compound, symmetry, method, conventional cell volume (Z = 4) [Å³]
NbFeB, Cmcm, r2SCAN, 139.0